Simulation summary

At the HSE12s level, SnGeSeTe [P4mm, #99] (remark: doubtful: the cell's symmetry or starting geometry may have kept it from a lower structure) shows an atomic volume of 28.0 Å³ per atom. At the r2SCAN+rVV10 level, Co₂TiTe₃ [P2₁/m, #11] shows a minimum Co–Te interatomic distance of 2.53 angstrom and a minimum Co–Ti interatomic distance of 2.59 angstrom. According to r2SCAN+D3(BJ), RbTaCl₆ [Cmme, #67] (2.5 GPa) has a calculated lowest direct band-gap energy E_dir of 1.554 eV. At the r2SCAN+D3(BJ) level, NbTe2IBr [P-1] shows an atomic volume of 31.0 Å³ per atom. According to r2SCAN+rVV10, Tl3Bi2MnTe6 [C2/m] has a magnetization of 0.13 T and a spin polarization of the density of states at the Fermi level of 73 %. According to r²SCAN, MoRu₅ [Cm, #8] has a Fermi-level DOS projected onto Mo 4d orbitals (per eV per Mo atom) of 0.73 and a Fermi-level DOS projected onto Ru 4d orbitals (per eV per Ru atom) of 0.75. At the r²SCAN level, ScSbS₃(001) [Pnma, #62] shows a surface ionization potential (IP) of 5.57 eV. According to r²SCAN, ScPt₂ [I4₁/amd, #141] has an optical absorption per unit volume of a small spherical particle in water between 400 and 700 nm of 10 μm²/μm³ and an optical absorption per unit volume of a small spherical particle in water between 700 and 1350 nm of 4.5 μm²/μm³. According to r²SCAN, La₂₁Mn₈Si₇C₁₂ [Fm-3m, #225] has a net spin moment of 0.25 μB/atom. At the r2SCAN+rVV10 level, CsRb₂InP₂ [Ibam, #72] shows an a-axis hole mass m_h,a of 2.0 m_e, a hole effective mass along the c axis of 2.4 m_e and a b-axis hole effective mass of 4.9 m_e. At the r2SCAN+U level, TiTa₃O₆ [R-3, #148] (T = 300 K) shows a median mean free path of heat-carrying phonons of 130 nm, a median v_g of heat-carrying phonons of 3.1 km s⁻¹ and a κ-weighted median phonon relaxation time of 36 ps. According to r²SCAN, BaAg2In10 [Fmmm] has an imaginary part of the dielectric constant due to interband transitions at 3 eV of 8.8 and an imaginary part of the dielectric constant due to interband transitions at 5 eV of 2.2.